Calculated properties

compound, space group, system, method, remark, result
C₁₁H₁₆N₂O₆Zn, P1, valence-band holes, HSE06 + spin-orbit coupling, -, peak τ-scaled power factor σS²/τ at 300 K 6.9 ×10¹⁰ W/(m K² s); peak τ-scaled power factor σS²/τ at 600 K 7.8 ×10¹⁰ W/(m K² s); peak τ-scaled power factor σS²/τ at 900 K 8.2 ×10¹⁰ W/(m K² s)
ilmenite-type ZnTiO3, R-3, electrons, HSE06 + spin-orbit coupling, -, peak τ-scaled power factor σS²/τ at 300 K 36 ×10¹⁰ W/(m K² s); peak τ-scaled power factor σS²/τ at 600 K 44 ×10¹⁰ W/(m K² s); peak τ-scaled power factor σS²/τ at 900 K 45 ×10¹⁰ W/(m K² s)
O5 Y2 Zr1, Pnma, free carriers (electrons), HSE06 + spin-orbit coupling, -, peak τ-scaled power factor σS²/τ at 300 K 3.6 ×10¹⁰ W/(m K² s); peak τ-scaled power factor σS²/τ at 600 K 10 ×10¹⁰ W/(m K² s); peak τ-scaled power factor σS²/τ at 900 K 19 ×10¹⁰ W/(m K² s)
half-Heusler ScRhTe, -, free carriers (electrons), r2SCAN + spin-orbit coupling, "The undoped crystal's own electrons and holes change the coefficient by 10 μV/K or more up to 10¹⁹ per cm³ at 900 K, and the second set's often at heavier doping and lower temperature too. Those values hang on the gap, and on giving electrons and holes the same relaxation time. r2SCAN usually makes a gap too narrow. HSE06 gives these bands a gap of 0.91 eV", peak τ-scaled power factor σS²/τ at 300 K 25 ×10¹⁰ W/(m K² s); peak τ-scaled power factor σS²/τ at 600 K 63 ×10¹⁰ W/(m K² s); peak τ-scaled power factor σS²/τ at 900 K 98 ×10¹⁰ W/(m K² s)
digallium pentatelluride, Cc, free carriers (electrons), r2SCAN + spin-orbit coupling, "The undoped crystal's own electrons and holes change the coefficient by 10 μV/K or more up to 10¹⁹ per cm³ at 900 K, and the second set's often at heavier doping and lower temperature too. Those values hang on the gap, and on giving electrons and holes the same relaxation time. r2SCAN usually makes a gap too narrow. HSE06 gives these bands a gap of 1.11 eV", peak τ-scaled power factor σS²/τ at 300 K 16 ×10¹⁰ W/(m K² s); peak τ-scaled power factor σS²/τ at 600 K 26 ×10¹⁰ W/(m K² s); peak τ-scaled power factor σS²/τ at 900 K 32 ×10¹⁰ W/(m K² s)
BaY2Si3O10, P21/m, electrons, HSE06 + spin-orbit coupling, -, peak τ-scaled power factor σS²/τ at 300 K 2.7 ×10¹⁰ W/(m K² s); peak τ-scaled power factor σS²/τ at 600 K 7.9 ×10¹⁰ W/(m K² s); peak τ-scaled power factor σS²/τ at 900 K 13 ×10¹⁰ W/(m K² s)
RbScS2, R-3m, electrons, r2SCAN + spin-orbit coupling, -, peak τ-scaled power factor σS²/τ at 300 K 14 ×10¹⁰ W/(m K² s); peak τ-scaled power factor σS²/τ at 600 K 38 ×10¹⁰ W/(m K² s); peak τ-scaled power factor σS²/τ at 900 K 64 ×10¹⁰ W/(m K² s)
BaYCuSe3, Cmcm, holes, r2SCAN + spin-orbit coupling, "The undoped crystal's own electrons and holes change the coefficient by 10 μV/K or more up to 10¹⁸ per cm³ at 900 K, and the second set's often at heavier doping and lower temperature too. Those values hang on the gap, and on giving electrons and holes the same relaxation time. r2SCAN usually makes a gap too narrow. HSE06 gives these bands a gap of 1.68 eV", maximum PF/τ at 300 K with a Seebeck coefficient of at least 100 μV/K in magnitude 4.8 ×10¹⁰ W/(m K² s)
Cu2 Se2 Sn1 Te2 Zn1, C2, valence-band holes, HSE06 + spin-orbit coupling, -, maximum PF/τ at 300 K with a Seebeck coefficient of at least 100 μV/K in magnitude 4.9 ×10¹⁰ W/(m K² s); maximum PF/τ at 600 K with a Seebeck coefficient of at least 100 μV/K in magnitude 20 ×10¹⁰ W/(m K² s)
BaS3, P21212, holes, HSE06 + spin-orbit coupling, -, peak τ-scaled power factor σS²/τ at 300 K 13 ×10¹⁰ W/(m K² s); peak τ-scaled power factor σS²/τ at 600 K 21 ×10¹⁰ W/(m K² s); peak τ-scaled power factor σS²/τ at 900 K 21 ×10¹⁰ W/(m K² s)
silver arsenate, C2/c, valence-band holes, HSE06 + spin-orbit coupling, -, peak τ-scaled power factor σS²/τ at 300 K 11 ×10¹⁰ W/(m K² s); peak τ-scaled power factor σS²/τ at 600 K 18 ×10¹⁰ W/(m K² s); peak τ-scaled power factor σS²/τ at 900 K 21 ×10¹⁰ W/(m K² s)
high-temperature Ru₂Ge₃, -, free carriers (electrons), HSE06 + spin-orbit coupling, -, peak τ-scaled power factor σS²/τ at 300 K 20 ×10¹⁰ W/(m K² s); peak τ-scaled power factor σS²/τ at 600 K 41 ×10¹⁰ W/(m K² s); peak τ-scaled power factor σS²/τ at 900 K 57 ×10¹⁰ W/(m K² s)
Mg1 Se2 Zn1, P4̄m2, valence-band holes, r2SCAN + spin-orbit coupling, -, peak τ-scaled power factor σS²/τ at 300 K 8.5 ×10¹⁰ W/(m K² s); peak τ-scaled power factor σS²/τ at 600 K 29 ×10¹⁰ W/(m K² s); peak τ-scaled power factor σS²/τ at 900 K 55 ×10¹⁰ W/(m K² s)
ZnAlON, Pca21, holes, r2SCAN + spin-orbit coupling, -, peak τ-scaled power factor σS²/τ at 300 K 9.4 ×10¹⁰ W/(m K² s); peak τ-scaled power factor σS²/τ at 600 K 25 ×10¹⁰ W/(m K² s); peak τ-scaled power factor σS²/τ at 900 K 36 ×10¹⁰ W/(m K² s)
C1 F1 La1 N2, Cmcm, valence-band holes, HSE06 + spin-orbit coupling, -, peak τ-scaled power factor σS²/τ at 300 K 4.7 ×10¹⁰ W/(m K² s); peak τ-scaled power factor σS²/τ at 600 K 13 ×10¹⁰ W/(m K² s); peak τ-scaled power factor σS²/τ at 900 K 23 ×10¹⁰ W/(m K² s)
langasite-type STGS, -, free carriers (electrons), r2SCAN + spin-orbit coupling, -, peak τ-scaled power factor σS²/τ at 300 K 4.0 ×10¹⁰ W/(m K² s); peak τ-scaled power factor σS²/τ at 600 K 12 ×10¹⁰ W/(m K² s); peak τ-scaled power factor σS²/τ at 900 K 17 ×10¹⁰ W/(m K² s)
Be2 Se1 Te1, P4̄m2, free carriers (electrons), HSE06 + spin-orbit coupling, -, peak τ-scaled power factor σS²/τ at 300 K 4.8 ×10¹⁰ W/(m K² s); peak τ-scaled power factor σS²/τ at 600 K 18 ×10¹⁰ W/(m K² s); peak τ-scaled power factor σS²/τ at 900 K 38 ×10¹⁰ W/(m K² s)
epsilon-silver vanadium oxide, -, valence-band holes, HSE06 + spin-orbit coupling, -, peak τ-scaled power factor σS²/τ at 300 K 13 ×10¹⁰ W/(m K² s); peak τ-scaled power factor σS²/τ at 600 K 15 ×10¹⁰ W/(m K² s); peak τ-scaled power factor σS²/τ at 900 K 15 ×10¹⁰ W/(m K² s)
Al1 Mg1 O5 P1, P2₁/c, valence-band holes, HSE06 + spin-orbit coupling, -, peak τ-scaled power factor σS²/τ at 300 K 9.4 ×10¹⁰ W/(m K² s); peak τ-scaled power factor σS²/τ at 600 K 15 ×10¹⁰ W/(m K² s); peak τ-scaled power factor σS²/τ at 900 K 15 ×10¹⁰ W/(m K² s)
K2TiO3, Cmcm, electrons, r2SCAN + spin-orbit coupling, -, peak τ-scaled power factor σS²/τ at 300 K 8.1 ×10¹⁰ W/(m K² s); peak τ-scaled power factor σS²/τ at 600 K 17 ×10¹⁰ W/(m K² s); peak τ-scaled power factor σS²/τ at 900 K 20 ×10¹⁰ W/(m K² s)
YPS, Pnma, electrons, r2SCAN + spin-orbit coupling, "The undoped crystal's own electrons and holes change the coefficient by 10 μV/K or more up to 10¹⁸ per cm³ at 600 K and up to 10¹⁹ at 900 K, and the second set's often at heavier doping and lower temperature too. Those values hang on the gap, and on giving electrons and holes the same relaxation time. r2SCAN usually makes a gap too narrow. HSE06 gives these bands a gap of 0.89 eV", peak τ-scaled power factor σS²/τ at 300 K 8.9 ×10¹⁰ W/(m K² s); peak τ-scaled power factor σS²/τ at 600 K 19 ×10¹⁰ W/(m K² s); peak τ-scaled power factor σS²/τ at 900 K 33 ×10¹⁰ W/(m K² s)
Ag3 N5 O6, Cmc2₁, valence-band holes, r2SCAN + spin-orbit coupling, -, peak τ-scaled power factor σS²/τ at 300 K 13 ×10¹⁰ W/(m K² s); peak τ-scaled power factor σS²/τ at 600 K 19 ×10¹⁰ W/(m K² s); peak τ-scaled power factor σS²/τ at 900 K 18 ×10¹⁰ W/(m K² s)
bismuth zinc titanate, Cm, valence-band holes, r2SCAN + spin-orbit coupling, -, peak τ-scaled power factor σS²/τ at 300 K 6.1 ×10¹⁰ W/(m K² s); peak τ-scaled power factor σS²/τ at 600 K 12 ×10¹⁰ W/(m K² s); peak τ-scaled power factor σS²/τ at 900 K 17 ×10¹⁰ W/(m K² s)
Mg1 Na1 O7 P2 Rb1, Cmc2₁, free carriers (electrons), HSE06 + spin-orbit coupling, -, peak τ-scaled power factor σS²/τ at 600 K 8.6 ×10¹⁰ W/(m K² s); peak τ-scaled power factor σS²/τ at 900 K 16 ×10¹⁰ W/(m K² s)